First-principles data

r²SCAN+U predicts that Li7Cu5Mn12O32 [R3] has a net magnetization of 0.57 Bohr magnetons per atom.
r²SCAN + SOC predicts that holes in AgGaGeSe4 [I-4] has a maximum S²σ/τ at room temperature of 37 ×10¹⁰ W/(m K² s), a maximum S²σ/τ at 600 K of 49 ×10¹⁰ W/(m K² s) and a maximum S²σ/τ at 900 K of 51 ×10¹⁰ W/(m K² s).
vdW-DF gives AuO [P42/mmc] a min. optical phonon freq. at Γ (imag. as negative) of 95.67 cm-1.
HSE06 hybrid DFT predicts that the sulfur self-interstitial in orpiment (As2S3) [P21/c] has a (+2/0) transition level above the valence band of 0.52 eV, a (+2/0) transition level below the conduction band of 2.20 eV, a (0/−2) transition level above the valence band of 2.14 eV and a (0/−2) transition level below the conduction band of 0.58 eV.
r2SCAN meta-GGA predicts that RbAg3Cd(CN)6 [P312] has a V_zz(Cd) of -1.81 ×10²¹ V/m², an asymmetry parameter of the electric field gradient at Cd of 0.00, a V_zz(C) of -6.18 ×10²¹ V/m², an asymmetry parameter of the electric field gradient at C of 0.04, a V_zz(N) of -6.84 ×10²¹ V/m² and an asymmetry parameter of the electric field gradient at N of 0.03.
Boltzmann equation in r²SCAN+rVV10 gives Bi2TeS2 [R-3m] a relative coherence contribution to the lattice thermal conductivity at room temperature (BTE, r2SCAN) of 8.00 %, a κ_L,max/κ_L,min at room temperature (r2SCAN, BTE) of 3.26, a lattice contribution to the thermal conductivity along the least conducting axis at room temperature, calculated by solving the BTE with the r²SCAN functional of 0.73 W/(m·K), an average phonon linewidth-to-frequency ratio at room temperature from the Boltzmann transport equation with r2SCAN of 4.50 % and a directionally averaged lattice thermal conductivity κ_L at room temperature from the r2SCAN phonon BTE of 1.83 W/(m·K).
r²SCAN+rVV10 gives CH5N3 [P212121] an energy separation between the two highest valence bands of 0.00 eV.
r²SCAN+rVV10 predicts that a film of Pd(111) on β-gallia-type Ga2O3(100) (remark: this method failed a lab check: a work of adhesion's change between two substrates) has an interface separation energy of 0.99 J/m^2, a work of adhesion (lesser of the work of separation and twice the metal surface energy) of 0.99 J/m^2 and a contact angle of 118 degrees.
DFT (PBEsol) gives a (1 0 1) slab of Ti4CuGa5 [P4/m] (13.1 Å film) an electronic density of states near the Fermi level (within about 0.2 eV) of 0.761 states/eV per atom.
r2SCAN meta-GGA predicts that KCu2P [I41/amd] has a m_e* (DOS) of 0.48 m₀, a CB effective density of states at room temperature of 8.3e+18 cm^-3, a spacing of the two lowest CBs of 0.24 eV, a hole mass of 0.48 m₀, a valence band DOS mass of 1.4 m₀ and a VB effective density of states at room temperature of 4.1e+19 cm^-3.
r²SCAN+rVV10 predicts that LiPb2PaS5 [Cmc21] has a number of 3p electrons per sulfur atom in filled states of 4.6 and an occupied S 3p band centre relative to the VBM of -2.11 eV.
r²SCAN with HSE06 band edges gives an antimony dopant on a germanium site in TiGeO4 [P21/c] (remark: further charges may be stable) a (+1/0) donor level above the valence band of 3.02 eV and a (+1/0) donor level below the conduction band of 0.21 eV.
r2SCAN meta-GGA gives BaCoN [Cmcm] a theoretical direct gap E_g^dir of 0.19 eV.
PBEsol+SOC predicts that FeGaSn [F-43m] (remark: not the ground state; doubtful) has an electronic density of states near the Fermi level (within about 0.2 eV) of 0.954 states/eV per atom.
r²SCAN + SOC gives p-type conduction in PrBi [Fm-3m] (remark: The undoped crystal's own electrons and holes change the coefficient by 10 μV/K or more up to 10²⁰ per cm³ at 300 K, up to 10²¹ at 600 K and up to 10²¹ at 900 K, and the second set's often at heavier doping and lower temperature too. Those values, of which some even have their sign reversed, hang on the overlap, and on giving electrons and holes the same relaxation time. r2SCAN can close a real gap. In the DFT code and without spin-orbit coupling, HSE06 gives these bands no gap) a Seebeck coefficient S at room temperature and doping concentration 1e+18 cm⁻³ of -13 uV/K, a Seebeck coefficient S at room temperature and doping concentration 1e+19 cm⁻³ of -13 uV/K, a Seebeck coefficient S at room temperature and doping concentration 1e+20 cm⁻³ of -13 uV/K and a Seebeck coefficient S at room temperature and doping concentration 1e+21 cm⁻³ of 14 uV/K.
r²SCAN+U predicts that Ni5HfO4(BO3)2 [Pnma] has a mean Bader effective charge Q_B of Ni of 1.34 e, a mean Bader effective charge Q_B of Hf of 2.71 e, a mean Bader effective charge Q_B of B of 2.41 e and a mean Bader effective charge Q_B of O of -1.42 e.